compound; space group; theory; result
YMgZn10; #47; r2SCAN meta-GGA; "principal EFG component Vzz at the Y site 1.23 ×10²¹ V/m²; η of the EFG at Y 0.45; principal EFG component Vzz at the Mg site 1.13 ×10²¹ V/m²; η of the EFG at Mg 0.09; Mg NQCC (absolute value) 5.44 MHz; frequency of the uppermost Mg NQR line 1.63 MHz"
Mg8IrIn2; Immm; r2SCAN meta-GGA; "occupation n_5d per Ir atom 8.8; band center ε_5d − EF of occupied Ir states -2.27 eV; occupation n_5s per In atom 1.7; band center ε_5s − EF of occupied In states -5.77 eV; occupation n_5p per In atom 3.8; band center ε_5p − EF of occupied In states -2.35 eV"